Simulation summary

compound; space group; case; functional; remark; result; experiment
YNdNBr3; C2/m; -; r2SCAN+rVV10; 4f levels left out; "energy above hull (E_hull) 14 meV per atom; mass density 5.04 g/cm3"; -
GaTlGeTe3; Cmcm; -; r2SCAN+rVV10; -; "Vzz at the Ge nucleus 2.21 ×10²¹ V/m²; (Vxx − Vyy)/Vzz at the Ge site 0.15; magnitude of CQ(Ge) 10.5 MHz; highest-frequency Ge NQR line 1.75 MHz"; -
B2 IrTi(111); -; terminated by Ir over Ti; r²SCAN; -; work function 4.79 eV; -
Ga2Pd5Yb; I4/mmm; -; r²SCAN; -; resistivity–mean free path product along the worst axis 17.4 ×10⁻¹⁶ Ω m²; -
hexagonal lanthanum(III) oxide; -; Ge_{La}-N_{O} associate; PBE0; Ge_La–N_O(+5) may not be converged; E(5+/3+) - E_VBM 1.92 eV; -
Er2PbS4; Pnma; -; r²SCAN; -; "electron m* (∥ b) 1.3 m0; electron mass parallel to the c-axis 1.7 m0; conduction-band effective mass along a 2.3 m0"; -
BaSbSe2F; P21/c; 2D form, 1 layer; HSE12+SOC; -; theoretical min. direct gap 2.279 eV; -
calcium selenate; I41/a; -; r²SCAN; -; "energy above hull (E_hull) 0.0 meV per atom; E_coh 4.48 eV atom⁻¹; mass density 4.09 g/cm3"; density 3.93 g/cm³ (tetragonal)